[r²SCAN+rVV10] C14H28Co3N6O20P4 in P-1: V/N = 9.0 Å³/atom
[r²SCAN] Rh3PdIn4 in R-3m: zz component of the Pd electric-field-gradient tensor in its principal axis system = 0.27 ×10²¹ V/m², EFG asymmetry parameter η at the Pd site = 0.00, absolute value of eQV_zz/h at the palladium nucleus = 4.32 MHz, highest zero-field quadrupole resonance frequency of the Pd nuclei = 1.30 MHz
[r²SCAN+rVV10] LaSb3 in Pm-3m: E_form = -0.67 eV/atom
[HSE06] KDP-type NH₆AsO₄: theoretical minimum direct band gap = 6.45 eV, theoretical band gap including spin-orbit coupling = 6.32 eV